HgPbS in Pmn21 by r²SCAN => volume 30.8 Å³ per atom